DFT results

Ti2GeSi3 [C2, No. 5]; RPBE; nitrogen adsorption energy calculated with the RPBE functional: -1.08 eV